Formula, Space group, Case, Method, Remark, Result
cubic In2O3, -, (Hf_{In} + Mo_{In}) complex, hybrid DFT (HSE06), -, "complex binding energy (Fermi level at the conduction band minimum, positive means attraction) -0.30 eV; complex binding energy (neutral defects, positive means attraction) -0.30 eV"
trigonal K3NaP2O6F2, P-3m1, holes, r²SCAN + spin-orbit coupling, -, Seebeck coefficient α for a doping density of 1e+18/cm³ at 600 K 744 μV K⁻¹; Seebeck coefficient α for a doping density of 1e+19/cm³ at 600 K 546 μV K⁻¹; Seebeck coefficient α for a doping density of 1e+20/cm³ at 600 K 349 μV K⁻¹; Seebeck coefficient α for a doping density of 1e+21/cm³ at 600 K 160 μV K⁻¹
Ti8RhCu3, P4/mmm, -, DFT (r2SCAN), -, bulk resistivity times mean free path along the axis where the product is largest 68.4 ×10⁻¹⁶ Ω m²
monoclinic Sc2O2(SeO3), P21/c, at a temperature of 300 K, DFT (r2SCAN), -, a-axis lattice thermal conductivity 3.6 W m-1 K-1; b-axis lattice thermal conductivity 4.2 W m-1 K-1; c-axis phonon thermal conductivity kph 3.4 W m-1 K-1
monoclinic ZrIr, P21/m, -, DFT (r2SCAN), -, mean net atomic charge of Zr from Bader analysis 1.70 e; mean net atomic charge of Ir from Bader analysis -1.70 e
monoclinic La2SiO5, C2/c, -, DFT (r2SCAN), -, "r.m.s. amplitude of vibration of lanthanum parallel to the a axis at 298 K 0.092 angstrom; RMS atomic displacement (La, b axis, 298 K) 0.085 angstrom; rms thermal displacement of La atoms parallel to c at 298 K 0.082 angstrom; r.m.s. amplitude of vibration of silicon parallel to the a axis at 298 K 0.080 angstrom; RMS atomic displacement (Si, b axis, 298 K) 0.082 angstrom; rms thermal displacement of Si atoms parallel to c at 298 K 0.082 angstrom"
L12 VIr3, -, -, DFT (r2SCAN), -, V phonon band center 210 1/cm; Ir phonon band center 144 1/cm
Sm-123 (Ba2SmCu3O7), -, -, DFT (r2SCAN), -, compression modulus 127 GPa
tetragonal Zr2SiAsTe2, P-4m2, -, DFT (LDA), without LO-TO splitting, top zone-centre optical mode 338 1/cm
cubic K2Pt, Fm-3m, -, r²SCAN shifted to the HSE06 gap + spin-orbit coupling, -, α at 589 nm (direct transitions only) 8.3 per μm; η_max of an ideal 0.5 μm thick solar cell (direct transitions only) 23.6 %
tetragonal Ti2Fe2Ir2GaAl, P-4m2, -, DFT (r2SCAN), -, mean net atomic charge of Ti from Bader analysis 1.50 e; mean net atomic charge of Fe from Bader analysis -0.41 e; mean net atomic charge of Ir from Bader analysis -2.31 e; mean net atomic charge of Ga from Bader analysis 0.40 e; mean net atomic charge of Al from Bader analysis 2.07 e
tetragonal NbMn2Pt9, P4/mmm, -, DFT (r2SCAN), -, density of electronic states at εF 0.71 per eV per atom
tetragonal MgAl2Te4, P-42m, -, r²SCAN+rVV10 shifted to the HSE06 gap, -, "no(589 nm) 2.78; n (E ∥ c, λ = 589 nm) 2.76"
monoclinic C8H14N2O7S2, P2/c, -, r²SCAN+rVV10, -, EFG tensor eigenvalue Vzz for N -10.1 ×10²¹ V/m²; nitrogen electric field gradient (EFG) asymmetry parameter 0.70; unsigned quadrupole coupling constant (QCC) of N 5.01 MHz; highest N NQR frequency 4.64 MHz; EFG tensor eigenvalue Vzz for S -23.1 ×10²¹ V/m²; sulfur electric field gradient (EFG) asymmetry parameter 0.78
monoclinic In3Ga3Sb2P4, Cm, -, DFT (r2SCAN), -, frequency of the lowest Γ-point optical mode (negative values denote imaginary frequencies) 35.12 1/cm
rhombohedral Li4SmTm3Te8, R-3m, -, r²SCAN+rVV10 shifted to the HSE06 gap, -, "no(589 nm) 3.24; n (E ∥ c, λ = 589 nm) 2.96"